Calculations on As substituting for Se (site 1 of 3) in Hg2Zn6S5Se3 [R3m] (1 in 9) with PBEsol0 (remark: doubtful) yield a M_tot per cell of 0.000 μB and a maximum local spin moment of 0.060 μB.

With r2SCAN+D3(BJ)-ATM, we obtain for a substitutional chlorine impurity at the sulfur site (next to 1 Hg and 3 Zn) in trigonal Cd2HgZn3S6 [#156] (1 in 18) (remark: doubtful: the moment doesn't fit the electron count, so bands are partly filled on this k-mesh) a M_tot per cell of 0.522 μB and a maximum local spin moment of 0.038 μB.

Calculations on a substitutional sulfur impurity at the nitrogen site (next to 1 Al, 1 Ge and 2 Mg) in monoclinic MgAl2GeN4 [#6] (1 in 16) with r2SCAN+D3(BJ)-ATM yield a M_tot per cell of 1 μB and a maximum local spin moment of 0.144 μB.

Calculations on a neutral cadmium-site vacancy in monoclinic CdInGaO4 [#8] (28-atom cell) with BEEF-vdW yield a M_tot per cell of 2.001 μB and a maximum local spin moment of 0.298 μB.